First-principles data

Compound & Space group & Theory & Remark & Bulk modulus divided by modulus of rigidity & Compressional wave velocity [km/s] & Transverse elastic wave velocity v$_t$ [km/s] & Debye velocity [km/s] & Debye temp. [K] & Minimum phonon thermal conductivity [W/m-K] \\
\hline
Ba1 Zn12 & I4/mmm & r2SCAN meta-GGA & metallic, and in good metals electrons carry most of the heat & 1.78 & 4.07 & 2.31 & 2.57 & 299 & 0.74 \\